{"compound": "sodium yttrium sulfide NaY2S3", "space_group": "P-3m1, No. 164", "method": "PBEsol", "net magnetic moment [μB/formula unit]": 0.00}
{"compound": "strontium bismuth gallium oxide Sr2BiGaO6", "space_group": "I4/m, No. 87", "method": "r2SCAN", "net magnetic moment [μB/formula unit]": 0.00}